Formula	Space group	Theory	Result
VWRu2	P4/mmm, no. 123	r2SCAN	states at the Fermi level per eV per atom of its element (V 3d) 0.76; states at the Fermi level per eV per atom of its element (W 5d) 0.45; states at the Fermi level per eV per atom of its element (Ru 4d) 0.45
Er4Co3Ga16	P4/mmm	r2SCAN	states at the Fermi level per eV per atom of its element (Er 5d) 0.18; states at the Fermi level per eV per atom of its element (Co 3d) 0.32; states at the Fermi level per eV per atom of its element (Ga 4s) 0.019; states at the Fermi level per eV per atom of its element (Ga 4p) 0.11
FeCo3Pt	P2_1/m, no. 11	r2SCAN	states at the Fermi level per eV per atom of its element (Fe 3d) 0.47; states at the Fermi level per eV per atom of its element (Co 3d) 0.69; states at the Fermi level per eV per atom of its element (Pt 5d) 0.33
VMnP	P-62m	r2SCAN	states at the Fermi level per eV per atom of its element (V 3d) 0.90; states at the Fermi level per eV per atom of its element (Mn 3d) 0.48; states at the Fermi level per eV per atom of its element (P 3p) 0.059
Ti8Au2C3N3	P-3m1	r2SCAN	states at the Fermi level per eV per atom of its element (Ti 3d) 0.35; states at the Fermi level per eV per atom of its element (Au 5d) 0.044; states at the Fermi level per eV per atom of its element (C 2p) 0.041; states at the Fermi level per eV per atom of its element (N 2p) 0.045
Pd5Zn	R32, no. 155	r2SCAN	states at the Fermi level per eV per atom of its element (Pd 4d) 1.52; states at the Fermi level per eV per atom of its element (Zn 3d) 0.011
Ni4Cu3In	Pmma, no. 51	r2SCAN	states at the Fermi level per eV per atom of its element (Ni 3d) 0.83; states at the Fermi level per eV per atom of its element (Cu 3d) 0.17; states at the Fermi level per eV per atom of its element (In 5s) 0.067; states at the Fermi level per eV per atom of its element (In 5p) 0.26
La2Ir2Pt2P3	I-4m2, no. 119	r2SCAN	states at the Fermi level per eV per atom of its element (La 5d) 0.66; states at the Fermi level per eV per atom of its element (La 4f) 0.092; states at the Fermi level per eV per atom of its element (Ir 5d) 0.35; states at the Fermi level per eV per atom of its element (Pt 5d) 0.25; states at the Fermi level per eV per atom of its element (P 3p) 0.25